| Crystal | Space group | Functional | Remark | Result |
|---|---|---|---|---|
| InAsSe3 | No. 36 | HSE06+SOC | - | undoped electrical conductivity over relaxation time along the a axis at 600 K 0.00015 ×10¹⁸ per Ω m s; undoped electrical conductivity over relaxation time along the a axis at 900 K 0.014 ×10¹⁸ per Ω m s; intrinsic b-axis conductivity normalised by the relaxation time τ at 600 K 4.4e-05 ×10¹⁸ per Ω m s; intrinsic b-axis conductivity normalised by the relaxation time τ at 900 K 0.0030 ×10¹⁸ per Ω m s; ratio of c-axis electrical conductivity to relaxation time at 600 K without doping 5.2e-05 ×10¹⁸ per Ω m s; ratio of c-axis electrical conductivity to relaxation time at 900 K without doping 0.0041 ×10¹⁸ per Ω m s |
| AgIn3P2Te2 | No. 115 | HSE06+SOC | - | undoped electrical conductivity over relaxation time along the a axis at room temperature 6.3e-06 ×10¹⁸ per Ω m s; undoped electrical conductivity over relaxation time along the a axis at 600 K 0.0081 ×10¹⁸ per Ω m s; undoped electrical conductivity over relaxation time along the a axis at 900 K 0.12 ×10¹⁸ per Ω m s; ratio of c-axis electrical conductivity to relaxation time at room temperature without doping 4.8e-06 ×10¹⁸ per Ω m s; ratio of c-axis electrical conductivity to relaxation time at 600 K without doping 0.0066 ×10¹⁸ per Ω m s; ratio of c-axis electrical conductivity to relaxation time at 900 K without doping 0.10 ×10¹⁸ per Ω m s |
| Ag2HgGeSeS3 | Cm | HSE06+SOC | - | ratio of electrical conductivity to relaxation time along the highest-conductivity axis at 600 K without doping 0.00028 ×10¹⁸ per Ω m s; ratio of electrical conductivity to relaxation time along the highest-conductivity axis at 900 K without doping 0.015 ×10¹⁸ per Ω m s; electrical conductivity divided by relaxation time (undoped, second-best conducting axis, 600 K) 0.00024 ×10¹⁸ per Ω m s; electrical conductivity divided by relaxation time (undoped, second-best conducting axis, 900 K) 0.014 ×10¹⁸ per Ω m s; relaxation-time-normalized conductivity at 600 K (undoped, third-highest principal value) 0.00021 ×10¹⁸ per Ω m s; relaxation-time-normalized conductivity at 900 K (undoped, third-highest principal value) 0.012 ×10¹⁸ per Ω m s |
| Bi2SnSe4 | No. 166 | HSE06+SOC | - | σ/τ (undoped, 300 K) 0.024 ×10¹⁸ per Ω m s; σ/τ (undoped, 600 K) 0.60 ×10¹⁸ per Ω m s; σ/τ (undoped, 900 K) 2.1 ×10¹⁸ per Ω m s |
| Bi3O3S | R-3 | r²SCAN+SOC | The undoped crystal's own electrons and holes change the coefficient by 10 μV/K or more up to 10²¹ per cm³ at 300 K, up to 10²¹ at 600 K and up to 10²¹ at 900 K, and the second set's often at heavier doping and lower temperature too. Those values hang on the overlap, and on giving electrons and holes the same relaxation time. r2SCAN can close a real gap. HSE06 gives these bands no gap | undoped electrical conductivity over relaxation time along the a axis at room temperature 55 ×10¹⁸ per Ω m s; undoped electrical conductivity over relaxation time along the a axis at 600 K 59 ×10¹⁸ per Ω m s; undoped electrical conductivity over relaxation time along the a axis at 900 K 60 ×10¹⁸ per Ω m s; ratio of c-axis electrical conductivity to relaxation time at room temperature without doping 35 ×10¹⁸ per Ω m s; ratio of c-axis electrical conductivity to relaxation time at 600 K without doping 40 ×10¹⁸ per Ω m s; ratio of c-axis electrical conductivity to relaxation time at 900 K without doping 43 ×10¹⁸ per Ω m s |
| Ag3Sn2Si3P6 | No. 217 | HSE06+SOC | - | σ/τ (undoped, 300 K) 0.00080 ×10¹⁸ per Ω m s; σ/τ (undoped, 600 K) 0.19 ×10¹⁸ per Ω m s; σ/τ (undoped, 900 K) 1.3 ×10¹⁸ per Ω m s |
| ZnSnSbAs | No. 160 | HSE06+SOC | - | σ/τ (undoped, 300 K) 0.014 ×10¹⁸ per Ω m s; σ/τ (undoped, 600 K) 0.38 ×10¹⁸ per Ω m s; σ/τ (undoped, 900 K) 1.5 ×10¹⁸ per Ω m s |
| Cd4BeTe5 | No. 82 | r²SCAN+SOC | - | undoped electrical conductivity over relaxation time along the a axis at 900 K 0.00087 ×10¹⁸ per Ω m s; ratio of c-axis electrical conductivity to relaxation time at 900 K without doping 0.00088 ×10¹⁸ per Ω m s |
| D024 HfPd3 | - | HSE06+SOC | - | σ/τ (undoped, 300 K) 180 ×10¹⁸ per Ω m s; σ/τ (undoped, 600 K) 180 ×10¹⁸ per Ω m s; σ/τ (undoped, 900 K) 180 ×10¹⁸ per Ω m s |
| ordered Hg0.5Zn0.5Te | No. 31 | HSE06+SOC | - | σ/τ (undoped, 600 K) 0.0029 ×10¹⁸ per Ω m s; σ/τ (undoped, 900 K) 0.051 ×10¹⁸ per Ω m s |
| ordered CdTe0.2S0.8 | No. 119 | HSE06+SOC | - | undoped electrical conductivity over relaxation time along the a axis at 900 K 0.0035 ×10¹⁸ per Ω m s; ratio of c-axis electrical conductivity to relaxation time at 900 K without doping 0.0027 ×10¹⁸ per Ω m s |
| stannum indium sulfide | No. 160 | r²SCAN+SOC | The undoped crystal's own electrons and holes change the coefficient by 10 μV/K or more up to 10¹⁸ per cm³ at 600 K and up to 10¹⁹ at 900 K, and the second set's often at heavier doping and lower temperature too. Those values, of which some even have their sign reversed, hang on the gap, and on giving electrons and holes the same relaxation time. r2SCAN usually makes a gap too narrow. HSE06 gives these bands a gap of 1.26 eV | σ/τ (undoped, 600 K) 0.0089 ×10¹⁸ per Ω m s; σ/τ (undoped, 900 K) 0.17 ×10¹⁸ per Ω m s |